Cr4O(PO4)2 (P21/c) by r²SCAN+U shifted to the HSE06 gap => refractive index at 589 nm (nearly perpendicular to the bc plane) 1.84, refractive index at 589 nm (along b) 1.85, refractive index at 589 nm (at 5° from c) 1.87
PdTeO3 (P21/m) by r²SCAN+rVV10 shifted to the HSE06 gap => refractive index at 589 nm (at 19° from a) 2.33, refractive index at 589 nm (at 32° from c) 2.42, refractive index at 589 nm (along b) 2.52
Cs3GeS3 (C2/m) by r²SCAN+rVV10 shifted to the HSE06 gap => refractive index at 589 nm (at 27° from a) 2.08, refractive index at 589 nm (along b) 2.09, refractive index at 589 nm (at 52° from c) 2.11
Nd2(HPO3)3·H2O (P21/c) by r²SCAN shifted to the HSE06 gap => refractive index at 589 nm (along b) 1.67, refractive index at 589 nm (at 4° from c) 1.68, refractive index at 589 nm (nearly perpendicular to the bc plane) 1.71